Task: estimate the r²SCAN+U result for Ba2NiIrO6 in Fm-3m.
Answer: elastic constant C11 226 GPa, elastic constant C12 101 GPa and elastic constant C44 86.8 GPa